According to r²SCAN, C1 Co1 Fe1 Ge2 Y2 (space group Cm, no. 8) has a magnetic moment of 0.00 μB/atom.

At the rev-vdW-DF2 level, As2 Hg3 I2 (space group C2/m, no. 12) shows a theoretical band gap of 0.00 eV.

At the r²SCAN level, Mg11 Pd1 Y1 (space group C2/m, no. 12) shows a bulk modulus of 47 GPa.

At the r2SCAN with HSE06's shift level, amorphous Ge28In8Te59Se5 (remark: a learned potential made the glass) shows a refractive index at 1550 nm of 4.202.

At the r²SCAN level, Al3 Pd1 Sr1 (space group I4mm, no. 107) shows an elastic constant (C11) of 130 GPa, an elastic constant (C12) of 25.6 GPa, an elastic constant (C13) of 59.3 GPa, an elastic constant (C33) of 118 GPa, an elastic constant (C44) of 44.0 GPa and an elastic constant (C66) of 33.5 GPa.

According to r²SCAN, Mg3 O6 W1 (space group Pa-3, no. 205) has an electrons per atom (filled shells, W 5d) of 3.0, a band centre from the valence band top (filled shells, W 5d) of -4.09 eV, an electrons per atom (filled shells, O 2p) of 5.2 and a band centre from the valence band top (filled shells, O 2p) of -1.94 eV.

At the r2SCAN+rVV10 level, La5AuTe4 (space group I4/m) shows a theoretical band gap of 0.00 eV.

According to r²SCAN, P1 Pt2 Se15 Sn4 Ta2 (space group Cm, no. 8) (short dopant–dopant distance) has a density of states within about 0.4 eV of the Fermi level of 0.287 states/eV per atom.

At the HSE06 + SOC level, electrons in Bi2 Se2 Te1 (space group R3m, no. 160) shows a Seebeck coefficient at 300 K (doping 1e+18 per cm³) of -123 μV/K, a Seebeck coefficient at 300 K (doping 1e+19 per cm³) of -82 μV/K and a Seebeck coefficient at 300 K (doping 1e+20 per cm³) of -44 μV/K.

According to r2SCAN+U, Ba6 O8 Pu1 (space group Fm-3m, no. 225) has an other spins edge below the valence band top of 1.11 eV and an other spins edge above the conduction band bottom of 0.43 eV.

At the r²SCAN level, Al1 Ce3 Mg1 S7 (space group P63, no. 173) (at T = 300 K) shows a lattice thermal conductivity (a) of 1.6 W/(m K), a lattice thermal conductivity (b) of 1.6 W/(m K) and a lattice thermal conductivity (c) of 2.6 W/(m K).

According to r²SCAN, F1 S2 Sn1 Sr1 (space group P4/nmm, no. 129) has a bulk modulus of 54 GPa.

At the r2SCAN with HSE06 band edges level, Cr_Cu in wurtz-stannite Cu2HgSiSe4 shows a zero phonon line (hole capture at charge 0) of 0.80 eV, a relaxation energy (hole capture at charge 0) of 0.11 eV, an emission peak if radiative (hole capture at charge 0) of 0.68 eV and an emission width at 300 K (hole capture at charge 0) of 0.18 eV.

At the r2SCAN+rVV10 level, Mg5 Mn1 Sb4 (space group P3m1, no. 156) (at T = 300 K) shows a cubic forces at classical thermal displacements percent of harmonic of 24, a four phonon percent of heat carrying phonons scattering of 11 and a tunnelling percent of conductivity of 13.

According to r2SCAN with HSE06 band edges, O_i in X2-yttrium oxyorthosilicate (defect formation energy minimized over growth conditions) (remark: further charges may be stable) has a formation energy with Fermi level at valence band top (charge +2) of 0.09 eV, a formation energy with Fermi level at valence band top (charge +1) of 1.06 eV, a formation energy with Fermi level at valence band top (charge 0) of 2.15 eV, a formation energy with Fermi level at valence band top (charge -1) of 5.17 eV and a formation energy with Fermi level at valence band top (charge -2) of 8.05 eV.

At the r2SCAN shifted to the HSE06 gap level, Bi1 O3 Y1 (space group R3c, no. 161) shows a refractive index at long wavelengths of 2.18, an electronic permittivity of 4.73, a refractive index at 589 nm of 2.25, a birefringence at long wavelengths of 0.022, a birefringence at 589 nm of 0.028 and a Abbe number of 22.

At the r2SCAN+rVV10 level, Mg3HfBe2B26 (space group P1) shows a bulk modulus of 178 GPa.

At the r2SCAN+rVV10 with HSE06 band edges level, Se_P in P4 Sr3 (space group Fdd2, no. 43) (16b site (0.09, 0.17, 0.99)) shows a zero phonon line (electron capture at charge +1) of 0.91 eV, a relaxation energy (electron capture at charge +1) of 0.62 eV, a mean phonon energy (electron capture at charge +1) of 21 meV, a lower bound on the Huang Rhys factor (electron capture at charge +1) of 30.3 and a classical barrier to nonradiative capture (electron capture at charge +1) of 0.03 eV.

At the r²SCAN level, hexagonal LiO (space group P63/mmc) (+4.5% shear strain between [0001] and [11-20]) shows a static dielectric constant of 8.9.

According to r²SCAN, Ca2 In1 O6 Ru1 (space group C2/m, no. 12) has a magnetic moment of 0.00 μB/atom.

According to r²SCAN, La1 Pt1 Si1 (space group I41md, no. 109) has a volume of 22.2 Å³/atom.

According to LDA, Fe1 Ni6 Sb1 (space group Cmmm, no. 65) has a magnetic moment of 0.48 μB/atom.

According to PBEsol+DMFT at 600 K with a fixed double counting, In1 Mn1 Ti2 (space group Fm-3m, no. 225) (double counting: fixed, bands: pbesol, kelvin: 600) has a magnetic ions' share of the states at the poorer edge of the gap by DMFT, taken as 0 if there is no gap or a wide band sets it of 0.00 %.

According to r²SCAN, V_Cu^× in Cu2 P1 Ti1 (space group I41/amd, no. 141) (Wyckoff position 8e at (0, 0.25, 0.28), Cu-rich limit) has a formation energy of 0.58 eV.

According to r2SCAN+D3(BJ), Al1 Mg2 Na1 S4 (space group I-42m, no. 121) (ε_biax = -1.2% in the (100) plane) (remark: without LO-TO splitting) has a highest zone-center phonon of 457 cm-1.

According to GGA-PBEsol, MgHg2Zn3S6 (space group P3m1) has a volume of 21.7 Å³/atom.

At the r²SCAN level, TaNiB (space group P-62m) shows a shear modulus of 148 GPa and a Young's modulus of 379 GPa.

At the r2SCAN+rVV10 level, cryolite-type sodium yttrium chloride shows an electron effective mass of 8.50 m_e.

According to r2SCAN+rVV10, Ba3 O1 P3 Ta1 (space group Pnma, no. 62) has a mean Bader basin volume (Ba) of 28.9 Å³, a mean Bader basin volume (Ta) of 16.6 Å³, a mean Bader basin volume (P) of 40.2 Å³ and a mean Bader basin volume (O) of 16.4 Å³.

According to r²SCAN, V_Bi^× in Bi2 O6 Ru1 (space group C2/m, no. 12) (4i site at (0.18, 0, 0.61), Bi-rich conditions) has a unrelaxed formation energy of 7.23 eV.

According to r2SCAN+U, Ca1 Mn1 O6 Sb1 (space group P-31c, no. 163) (at T = 600 K) (remark: metallic, and in good metals electrons carry most of the heat; the lattice part leaves out scattering by electrons, so may be too high) has a lattice thermal conductivity (a) of 3.0 W/(m K), a lattice thermal conductivity (b) of 3.0 W/(m K) and a lattice thermal conductivity (c) of 1.3 W/(m K).

According to r²SCAN, TbYO2Te (space group P21/m) has a field gradient Vzz (Y) of 5.70 ×10²¹ V/m², a field gradient's asymmetry (Y) of 0.73, a field gradient Vzz (Te) of 5.33 ×10²¹ V/m² and a field gradient's asymmetry (Te) of 0.59.